We ran r2SCAN+rVV10 on orthorhombic CaZn$_{2}$ (Imma) and found that its spin polarisation of the current, negative for the minority spin is 0.0 %, its root-mean-square Fermi velocity is 6.13 10⁵ m/s, its lowest plasma frequency of any direction is 4.20 eV, its resistivity times mean free path is 15.2 10⁻¹⁶ Ω m², its resistivity times mean free path, along the best axis is 14.0 10⁻¹⁶ Ω m² and its resistivity times mean free path, along the worst axis is 16.8 10⁻¹⁶ Ω m².
We ran DFT-r2SCAN on CaPt3O4 (Pm-3n) and found that its spin polarisation of the current, negative for the minority spin is 0.0 %, its lowest plasma frequency of any direction is 1.73 eV, its highest plasma frequency of any direction is 1.73 eV, its resistivity times mean free path is 62.8 10⁻¹⁶ Ω m², its resistivity times mean free path, along the best axis is 62.8 10⁻¹⁶ Ω m² and its resistivity times mean free path, along the worst axis is 62.8 10⁻¹⁶ Ω m².